Formula, Space group, Case, Functional, Remark, Formation energy [eV per atom], expt.
NiV2Te2O10, P-1, -, r²SCAN+U, -, -1.74, -
Ba(O2)3, C2/c, -, DFT-r2SCAN, -, -0.83, -
Ta2NbW2Mo4, C2/m, -, MS0, doubtful: it includes the strain energy of another functional's geometry, -0.14, -
MnPtAg, I4mm, -, OFR2, -, -0.11, -
In32Sb2Te15S31, Cm, -, HSEsol, -, -0.54, -
Nd2(HPO3)3·H2O, P2_1/c, -, DFT-r2SCAN, -, -2.25, -
K2LiGa3F12, R-3m, -, DFT-r2SCAN, -, -3.00, -
CoPd8Zn2, C2/m, -, DFT-r2SCAN, -, -0.24, -
SnSi2O6, C222, "C222 ordered phase, 33% dissimilar pairs", DFT (LDA), doubtful: it includes the strain energy of another functional's geometry, -2.40, -
AgCuPuS3, P-1, -, DFT-r2SCAN, -, -0.99, -
Pd10Au11Sn3, P4mm, -, DFT-r2SCAN, -, -0.24, -
Ca3PtN, Pnma, -, DFT-r2SCAN, -, -0.90, -
KLaMgTeO6, Pc, -, DFT-r2SCAN, -, -2.40, -
Be4CoAl, F-43m, -, RPA@r²SCAN, -, -0.33, -
Th2IrBr2, R-3m, -, r²SCAN+rVV10, -, -1.51, -
Cd3Zn2TeSe4, P1, -, HSE06+D3, -, -0.69, -
ZrSn2, Fddd, -, DFT-r2SCAN, -, -0.43, -
BaSr2CaIr4, Pm, 1 + 1 superlattice, LAK, doubtful: it includes the strain energy of another functional's geometry, -0.43, -
YO2, I4_1/amd, -, DFT-r2SCAN, -, -2.70, -
MgCuZn, Imma, -, DFT-r2SCAN, -, -0.21, -
Sr2Pd6AlSi, C2/m, -, DFT-r2SCAN, -, -0.69, -
Zr2WC3, P-3m1, -, DFT-r2SCAN, -, -0.64, -
ZnSO4·7H2O, P212121, -, r²SCAN+D4, -, -1.20, "formation enthalpy = -3078.6 kJ/mol for ZnSO4(H2O)7, or -1.1818 eV/atom (rhombic, 298 K)"
SrMgCdN2, I4mm, -, DFT-r2SCAN, -, -0.26, -
CuBe2AlTe4, Pmn2_1, -, HSE06+D3, -, -0.41, -
Sc4Pd3Au, Pm, -, DFT-r2SCAN, -, -0.90, -
Ta2Nb2Cr6CoNi, P2/m, -, DFT-r2SCAN, -, 0.08, -
Ti2(PO4)2(SO4), Pc, -, r²SCAN+rVV10, -, -2.55, -
Ag2ZnSiSe2S2, Pc, -, DFT (LDA), doubtful: it includes the strain energy of another functional's geometry, -0.42, -
zirconium germanate (ZrGeO4), C2/m, -, SevenNet-0+D3(BJ) (machine-learned potential), -, -2.50, -
Ba3GaGe3, Imm2, -, DFT-r2SCAN, -, -0.68, -
MgPt2In, P4/mmm, -, DFT-r2SCAN, -, -0.75, -